Simulation summary

HfAsBi (P4/nmm, #129) by mBEEF → unit cell volume 139.5 Å³, number of formula units Z 2
Nb<sub>3</sub>HfO<sub>8</sub> (Cmmm, #65) by r2SCAN+rVV10 → volume of the conventional unit cell 287.6 Å³, number of formula units Z 2
TaAsCl (R3m, #160) by PBE+D3(BJ) → conventional cell volume (hexagonal axes) 347.0 Å³, number of atoms in the cell 18
Cu<sub>3</sub>S<sub>2</sub> (R-3m, #166) by r2SCAN meta-GGA → cell volume V (hexagonal axes) 467.4 Å³, number of formula units Z 6, volume per atom 15.58 Å³
Ti<sub>3</sub>Rh<sub>3</sub>Pt<sub>3</sub>Cu<sub>2</sub>Pd (P-1, #2) by HSE06 hybrid DFT → unit cell volume 167.8 Å³, number of atoms in the cell 12
Ni<sub>3</sub>Pd (R-3m, #166) by MACE-MPA-0 (machine-learned potential) → cell volume (hexagonal axes, 12 atoms) 146.6 Å³
Ba5NiPd3Cu (P63mc) by r2SCAN meta-GGA → cell volume V (20 atoms) 605.0 Å³
NaCl-type HfC by vdW-DF2 → conventional cell volume 105.9 Å³, number of atoms in the cell 8
Ra<sub>2</sub>CdB<sub>6</sub>O<sub>12</sub> (R-3, #148) by r2SCAN meta-GGA → unit cell volume (hexagonal axes) 795.7 Å³, number of atoms in the cell 63
InCl3 (C2/m) by SevenNet-l3i5+D3(BJ) (machine-learned potential) → unit cell volume 429.6 Å³, number of formula units Z 4
NaGa₂UI₈ (P2/m) by r2SCAN+U → volume of the unit cell (Z = 1) 482.6 Å³
β-Li3PO4 (Pmn21) by r2SCAN meta-GGA → volume of the conventional unit cell (Z = 2) 153.3 Å³
SnGe<sub>5</sub>Si (Cc, #9) by r2SCAN meta-GGA → cell volume V (28 atoms) 668.9 Å³
SnMo2ReS8 (P3m1) by PBE+D3(BJ) → cell volume (12 atoms) 221.5 Å³
AgHgPS<sub>4</sub> (Pc, #7) by DFT-LDA → unit cell volume 282.9 Å³, number of atoms in the cell 14
TaP (I41md) by vdW-DF-cx → unit cell volume 125.3 Å³, number of atoms in the cell 8, volume per atom 15.66 Å³
YSb(BF<sub>4</sub>)<sub>2</sub>F<sub>6</sub> (C222<sub>1</sub>, #20) by r2SCAN meta-GGA → unit cell volume (Z = 4) 1215 Å³, volume per atom 16.88 Å³
CdZnSSe (P2/m) by DFT (PBEsol) → unit cell volume 153.4 Å³, number of formula units Z 2
CsAgF<sub>5</sub> (C2/m, #12) by r2SCAN meta-GGA → unit cell volume 250.0 Å³, number of formula units Z 2
RuNbN<sub>2</sub> (P-3m1, #164) by DFT (PBEsol) → unit cell volume 82.58 Å³, number of formula units Z 2
MgTaPt2 (P4/mmm) by r2SCAN meta-GGA → cell volume (4 atoms) 63.28 Å³, volume per atom 15.82 Å³
LiAgGa2S4 (Pc) by r2SCAN meta-GGA → unit cell volume 333.4 Å³, number of atoms in the cell 16
HfZrC2 (P-6m2) by r2SCAN meta-GGA → volume of the conventional unit cell 50.96 Å³, number of formula units Z 1
Ti3PtO (Pm-3m) by DFT (PBEsol) → volume of the conventional unit cell 66.12 Å³, number of formula units Z 1